r2SCAN+D3(BJ) run on Mg4AsPN6 [Cm, No. 8] finished: volume of the conventional unit cell = 269.5 Å³, number of formula units Z = 2
DFT-PBEsol run on Hf10PdPt [C2/m] finished: volume of the conventional unit cell (Z = 2) = 479.5 Å³
DFT-r2SCAN run on K2(N3)Br [P4/mbm, No. 127] finished: volume of the conventional unit cell = 257.0 Å³, number of atoms in the cell = 12, volume per atom = 21.42 Å³
r2SCAN+rVV10 run on Cu3InTe4 [P-4m2, No. 115] finished: volume of the conventional unit cell (8 atoms) = 216.3 Å³, volume per atom = 27.04 Å³
DFT-r2SCAN run on Zn2Ge2AsP3 [C2, No. 5] finished: volume of the conventional unit cell = 328.2 Å³, number of formula units Z = 2
DFT-r2SCAN run on Pt4SeS3 [P-4m2, No. 115] finished: volume of the conventional unit cell = 155.0 Å³, number of formula units Z = 1
EAM (force field) run on TaTi5Co2 [P-4m2, No. 115] finished: volume of the conventional unit cell (Z = 1) = 130.4 Å³, volume per atom = 16.30 Å³
DFT-PBEsol run on CuAgCdGeSe2Te2 [P1, No. 1] finished: volume of the conventional unit cell (Z = 1) = 213.7 Å³
r2SCAN+rVV10 run on MgYNO [P4/mmm, No. 123] finished: volume of the conventional unit cell = 50.40 Å³, number of formula units Z = 1
DFT-PBEsol run on Pb3Nb2O8 [R-3m, No. 166] finished: volume of the conventional unit cell (hexagonal axes, Z = 3) = 620.6 Å³
DFT-r2SCAN run on PdAl2 [P-62m, No. 189] finished: volume of the conventional unit cell = 134.7 Å³, number of formula units Z = 3
DFT-PBE run on MgZnO2 [C2/m, No. 12] finished: volume of the conventional unit cell = 237.4 Å³, number of formula units Z = 6
DFT-r2SCAN run on Sn5Te4 [P-3m1] finished: volume of the conventional unit cell (Z = 1) = 283.7 Å³
SevenNet-l3i5 (machine-learned potential) run on Ca2ScWO6 [C2/m, No. 12] finished: volume of the conventional unit cell (20 atoms) = 253.3 Å³
SevenNet-0 (machine-learned potential) run on CaPAsO6 [P312, No. 149] finished: volume of the conventional unit cell (Z = 1) = 99.98 Å³
TPSS run on In2GaAlSe6 [P-6m2, No. 187] finished: volume of the conventional unit cell = 250.6 Å³, number of atoms in the cell = 10, volume per atom = 25.06 Å³